Calculated properties

When amorphous Ti70B30 is calculated with DFT (r2SCAN) (remark: a learned potential made the glass; this method failed its lab check), the total thermal conductivity at room temperature is 4.23 W m-1 K-1, the κ<sub>el</sub>(300 K) is 3.44 W m-1 K-1 and the vibrational contribution to the thermal conductivity at room temperature is 0.79 W m-1 K-1.

We ran DFT (r2SCAN) on amorphous W-Zr-N (21 at.% Zr and 17 at.% N, balance W) (remark: a learned potential made the glass; some cells are partly ordered; this method failed its lab check) and found that its total thermal conductivity at room temperature is 4.47 W m-1 K-1, its κ<sub>el</sub>(300 K) is 3.96 W m-1 K-1 and its vibrational contribution to the thermal conductivity at room temperature is 0.51 W m-1 K-1.

When amorphous W50Ir40Ta10 is calculated with DFT (r2SCAN) (remark: a learned potential made the glass; this method failed its lab check), the total thermal conductivity at room temperature is 5.13 W m-1 K-1, the κ<sub>el</sub>(300 K) is 4.52 W m-1 K-1 and the vibrational contribution to the thermal conductivity at room temperature is 0.61 W m-1 K-1.

We ran DFT (r2SCAN) on amorphous Ca-Ti-La (26 at.% Ti and 10 at.% La, balance Ca) (remark: a learned potential made the glass; the alloy has partly unmixed; this method failed its lab check) and found that its total thermal conductivity at room temperature is 5.27 W m-1 K-1, its κ<sub>el</sub>(300 K) is 4.93 W m-1 K-1 and its vibrational contribution to the thermal conductivity at room temperature is 0.35 W m-1 K-1.

We ran DFT (r2SCAN) on amorphous Ni50Mo32W18 (remark: a learned potential made the glass; some cells are partly ordered; this method failed its lab check) and found that its total thermal conductivity at room temperature is 6.60 W m-1 K-1, its κ<sub>el</sub>(300 K) is 5.90 W m-1 K-1 and its vibrational contribution to the thermal conductivity at room temperature is 0.70 W m-1 K-1.